Calculated properties

* HfMgO6Y2 [P21/c, monoclinic]: r2SCAN electron mass (at 12° from the normal to the bc plane) 0.96 m_e, electron mass (along b) 1.2 m_e, electron mass (at 12° from c) 2.0 m_e